At the DFT (PBEsol) level, orthorhombic Ga<sub>2</sub>SeTe<sub>2</sub> (Imm2, no. 44) (under 2 GPa) shows a frequency of the lowest Γ-point optical mode (negative values denote imaginary frequencies) of 45.23 cm^-1, an average κ<sub>L</sub> at 300 K of 3.240 W/m-K and an isotopically pure lattice thermal conductivity κ<sub>pure</sub> at 300 K, averaged over x, y and z of 3.298 W/m-K.

At the PBEsol+DMFT at 600 K with a fixed double counting level, tetragonal RbNiAs (P4/nmm, no. 129) (double counting: fixed, bands: pbesol, kelvin: 600) shows a share of the density of states projected onto magnetic ions at the poorer gap edge in dynamical mean-field theory (0 if there is no gap or a wide band sets it) of 0.00 %.

According to DFT (r2SCAN), hexagonal Ta<sub>4</sub>GeSiC<sub>2</sub> (P-6m2, no. 187) has an electric field gradient (EFG) V<sub>zz</sub> at carbon nuclei of -0.04 ×10²¹ V/m² and an EFG asymmetry parameter η at the C site of 0.00.

According to r²SCAN+rVV10, triclinic C<sub>24</sub>H<sub>38</sub>Cu<sub>4</sub>I<sub>6</sub>N<sub>4</sub>O<sub>4</sub> (P-1, no. 2) has a distance to the convex hull of 188 meV/atom, a crystal binding energy relative to isolated atoms of 4.31 eV/atom, a calculated density of 2.70 g/cm3 and a formation energy per atom including spin-orbit coupling of -0.186 eV/atom.

According to DFT (r2SCAN), cubic lithium zinc nitride (F-43m, no. 216) has a bulk elastic modulus of 129 GPa.

At the DFT (r2SCAN) level, rhombohedral CuAu<sub>4</sub>ZnAl<sub>2</sub> (R-3m, no. 166) shows a bulk elastic modulus of 146 GPa.

According to DFT (r2SCAN), tetragonal Cr<sub>2</sub>FePd<sub>9</sub> (P4/mmm, no. 123) has a nearest-neighbour bond length d(Fe–Pd) of 2.71 Å, a first-neighbor distance r(Pd–Pd) of 2.71 Å and a nearest-neighbour bond length d(Cr–Pd) of 2.75 Å.

At the r²SCAN with HSE06 band edges level, a gallium antisite on the strontium site (GaSr) in SrGa<sub>2</sub>Si<sub>2</sub>O<sub>8</sub> feldspar shows a (1+/1-) defect level above the top of the valence band of 3.27 eV and a (1+/1-) defect level below the bottom of the conduction band of 2.60 eV.

According to r²SCAN with HSE06 band edges, aluminum phosphide (001) contacted by niobium monoboride (remark: this method failed its lab check) has a φ<sub>Bn</sub> of 0.72 eV and a φ<sub>Bp</sub> of 1.53 eV.

At the HSEsol level, trigonal magnesium dibromide (P-3m1, no. 164) shows a mean atomic volume of 27.8 A^3/atom.

At the r²SCAN with HSE06 band edges level, a vacancy on the silver sublattice (VAg) in orthorhombic TbErAg<sub>2</sub>Se<sub>4</sub> (Cmm2, no. 35) (in the growth regime where the defect forms most readily) shows a formation energy at the VBM for charge state 0 of 0.69 eV and a formation energy at the VBM for charge state -1 of 0.72 eV.

At the DFT (r2SCAN) level, tetragonal Y<sub>2</sub>FeGaC (P4/mmm, no. 123) shows an Y 4d electron count per atom (filled states) of 2.0, an yttrium 4d band centre (filled states only, Fermi level at zero) of -2.43 eV, a Fe 3d electron count per atom (filled states) of 6.6, an iron 3d band centre (filled states only, Fermi level at zero) of -2.43 eV, a Ga 4s electron count per atom (filled states) of 1.2 and a gallium 4s band centre (filled states only, Fermi level at zero) of -6.30 eV.

At the r²SCAN+rVV10 level, triclinic ScPSe<sub>2</sub>S<sub>2</sub> (P-1, no. 2) (remark: without LO-TO splitting) shows a maximum zone-center phonon frequency (no LO-TO splitting) of 547 cm^-1.

According to MACE-MPA-0 (machine-learned potential), B2NP (P3m1) has a mean atomic volume of 9.1 A^3/atom.

At the DFT (r2SCAN) level, tetragonal La<sub>2</sub>Zr<sub>2</sub>O<sub>5</sub>Se<sub>2</sub> (I4/mmm, no. 139) shows an O 2p electron count per atom (filled states) of 4.9, a normalized first moment of the occupied O 2p projected density of states about the VBM of -3.83 eV, a Se 4p electron count per atom (filled states) of 4.6 and a normalized first moment of the occupied Se 4p projected density of states about the VBM of -1.48 eV.

According to DFT (PBEsol), monoclinic Li<sub>2</sub>YRhO<sub>4</sub> (P2/m, no. 10) (remark: doubtful) has a frequency of the lowest Γ-point optical mode (negative values denote imaginary frequencies) of -45.21 cm^-1, a one-third of the trace of the high-frequency dielectric tensor of 5.679 and an orientationally averaged refractive index in the long-wavelength limit of 2.383.

At the r²SCAN+U shifted to the HSE06 gap level, orthorhombic MnFe<sub>3</sub>(PO<sub>4</sub>)<sub>4</sub> (Pmn2<sub>1</sub>, no. 31) shows a zero-frequency electronic refractive index of 1.85, an ε<sub>inf</sub> of 3.42, an optical constant n at 589 nm of 1.90, a birefringence Δn at long wavelengths of 0.059, a birefringence value (Δn) at λ = 589 nm of 0.064 and an Abbe no. of 19.

At the r²SCAN+rVV10 level, the (110) facet of stannite Cu2HgSnTe4 shows a surface energy σ of 0.47 J/m^2.

According to DFT (r2SCAN), tetragonal FeCo<sub>3</sub> (I4/mmm, no. 139) has a CIELAB lightness of 84, a CIELAB a* (+ red, − green) of -2, a CIELAB b* (+ yellow, − blue) of 7 and a C*<sub>ab</sub> of 7.

At the rVV10 level, monoclinic PdNb<sub>2</sub>S<sub>6</sub> (C2/m, no. 12) shows an E<sub>f</sub> of -0.94 eV/atom.

According to r²SCAN+SOC, conduction-band electrons in orthorhombic CaTi<sub>2</sub>SnO<sub>6</sub> (Amm2, no. 38) has a Seebeck coefficient S at T = 300 K and doping concentration 1e+18 cm⁻³ of -618 uV/K, a Seebeck coefficient S at T = 300 K and doping concentration 1e+19 cm⁻³ of -420 uV/K, a Seebeck coefficient S at T = 300 K and doping concentration 1e+20 cm⁻³ of -228 uV/K and a Seebeck coefficient S at T = 300 K and doping concentration 1e+21 cm⁻³ of -60 uV/K.

At the DFT (r2SCAN) level, a random solid solution of Cr<sub>0.778</sub>V<sub>0.222</sub>Si<sub>2</sub> (P6<sub>2</sub>22, no. 180) shows a mean atomic volume of 11.8 A^3/atom.

At the r²SCAN with HSE06 band edges level, a Ru<sub>3</sub>Ni/a-HfO<sub>2</sub> gate stack (remark: a learned potential made the glass; doubtful) shows a φ<sub>Bp</sub> of 3.476 eV.

According to DFT (r2SCAN), tetragonal BaAuZn<sub>2</sub>Ga (I4mm, no. 107) has an average QTAIM atomic volume of Ba of 25.9 Å³, an average QTAIM atomic volume of Au of 28.3 Å³, an average QTAIM atomic volume of Zn of 17.7 Å³ and an average QTAIM atomic volume of Ga of 21.6 Å³.

At the DFT (r2SCAN) level, orthorhombic NbAl (Cmmm, no. 65) shows a wavelength of the reflectance dip of 440 nm and a reflectivity at the bottom of the spectral dip of 45 %.

According to DFT (r2SCAN), CoNiAs (Amm2) has a d(log moment)/d(log volume) of 2.79 and a bulk modulus B of 151 GPa.

At the DFT (r2SCAN) level, hexagonal Sr<sub>7</sub>H<sub>12</sub>Cl<sub>2</sub> (P-6, no. 174) (T/K = 300) shows a frequency ω at which the normalized cumulative κ<sub>L</sub> reaches 50% of 69 cm^-1 and a frequency ω at which the normalized cumulative κ<sub>L</sub> reaches 90% of 121 cm^-1.

At the r²SCAN+rVV10 with HSE06 band edges level, cubic gallium nitride (111)B on silicon carbide (111)A (F-43m), lattice match 4 shows a hole barrier from GaN into SiC of -1.27 eV and an electron barrier from SiC into GaN of -0.490 eV. As measured, the interface of GaN with SiC has a valence band offset of 0.48 eV (in size, (0001) face, type II, capacitance-voltage). As measured, the interface of SiC with GaN has a conduction band offset of 0.62 eV (in size, on 6H-SiC, type-II).

According to DFT (r2SCAN), Nd3Co11B4 (P6/mmm) has a distance to the convex hull of 73 meV/atom, a calculated density of 8.48 g/cm3 and a total mag. moment w/o 4f contribution of 9.93 μB per formula unit.

At the DFT (r2SCAN) level, tetragonal HfNiCuSi<sub>2</sub> (I-4m2, no. 119) shows an unscreened Drude ħω_p of 4.41 eV, a minimum unscreened ħω_p over polarizations of 4.33 eV, a lowest plasmon excitation energy of 19.21 eV, a total solar absorptance of an opaque surface of 46 %, a luminous transmittance of a 10 nm thick film of 24 % and an energy width ΔE of the hyperbolic window of 0.00 eV.

According to r²SCAN with HSE06 band edges, a vacancy on the tantalum sublattice (VTa) in half-Heusler TaCoSn has a 0–0 transition energy for hole capture starting from charge state -2 of 0.86 eV, an E<sub>rel</sub> (h⁺ capture at q = -2) of 0.09 eV, an emission peak energy for radiative hole capture in charge state -2 of 0.78 eV and a spectral width of the emission at T = 300 K (h⁺ capture, initial q = -2) of 0.16 eV.

At the r²SCAN+rVV10 level, glassy silicon-carbon-nitrogen-hydrogen (13 at.% Si, 58 at.% C, 6 at.% N and 23 at.% H, 2.253 g/cm3) (remark: a learned potential made the glass; this method failed its lab check; its conductivities tend to be low) shows a κ<sub>AF</sub>(300 K) of 1.13 W/m-K and an α(300 K) of 0.604 mm²/s.